First-principles data

At the r2SCAN meta-GGA level, Nb4CAs3 (space group No. 194) shows a total magnetic moment of 0.00 μB/formula unit.
At the r2SCAN+rVV10 level, Ta3VMoSe10 (space group R3m) shows a total magnetic moment of 3.09 μB/formula unit.
According to DFT (PBE), cubic vanadium(II) oxide (remark: not the ground state; doubtful) has a total magnetic moment of 1.78 μB/formula unit.
At the r2SCAN meta-GGA level, SrRhAsF (space group P4/nmm) (remark: the magnetic order is undecided) shows a total magnetic moment of 0.35 μB/formula unit.
At the r2SCAN meta-GGA level, Ti2In2N (space group No. 166) shows a total magnetic moment of 0.00 μB/formula unit.
According to r2SCAN+rVV10, Ra2TiTcO6 (space group No. 38) has a total magnetic moment of 0.00 μB/formula unit.
According to LAK, tetragonal dimanganese boride (space group No. 140) (remark: in its own antiferromagnetic order) has a total magnetic moment of 0.00 μB/formula unit.
At the r2SCAN+rVV10 level, LaSbAs (space group C2/m) shows a total magnetic moment of 0.00 μB/formula unit.
At the r2SCAN meta-GGA level, C2A (space group No. 46) shows a total magnetic moment of 0.00 μB/formula unit.
According to DFT (PBEsol), CdNiO2 (space group No. 47) has a total magnetic moment of 0.00 μB/formula unit.
At the r2SCAN meta-GGA level, Rb3BaNi2Ir2O12 (space group No. 160) (remark: the magnetic order is undecided) shows a total magnetic moment of 7.0 μB/formula unit.
At the r2SCAN+rVV10 level, Ag2PtBr6 (space group No. 162) shows a total magnetic moment of 0.00 μB/formula unit.
According to r2SCAN meta-GGA, Mn5As4 (space group No. 36) has a total magnetic moment of 3.7 μB/formula unit.
According to r2SCAN+rVV10, LiMgCdAlTe4 (space group No. 82) has a total magnetic moment of 0.00 μB/formula unit.
At the r2SCAN+rVV10 level, YCCl (space group No. 12) shows a total magnetic moment of 0.00 μB/formula unit.
At the optB86b-vdW level, BiTaMo2S6 (space group No. 12) shows a total magnetic moment of 0.00 μB/formula unit.
At the WC level, HfTiV2O8 (space group No. 1) (remark: doubtful; another spin order may be lower) shows a total magnetic moment of 2.00 μB/formula unit.
At the DFT-LDA level, CoRhAg14 (space group Cmmm) (remark: another spin order may be lower) shows a total magnetic moment of 1.42 μB/formula unit.
According to r2SCAN meta-GGA, SrCa2Rh (space group No. 62) has a total magnetic moment of 0.00 μB/formula unit.
At the DFT (PBEsol) level, CrAg4 (space group No. 2) shows a total magnetic moment of 0.00 μB/formula unit.
At the HSE12s level, LaMnSi2 (space group No. 63) (remark: other calculations of this phase find no net moment) shows a total magnetic moment of 4.11 μB/formula unit.
At the r2SCAN meta-GGA level, EuCoGe3 (space group No. 107) shows a total magnetic moment of 0.00 μB/formula unit.
At the r2SCAN meta-GGA level, SrLa3Al4O12 (space group No. 123) (remark: the magnetic order is undecided) shows a total magnetic moment of 0.94 μB/formula unit.
According to r2SCAN meta-GGA, MgZr3Co4 (space group No. 166) has a total magnetic moment of 2.35 μB/formula unit.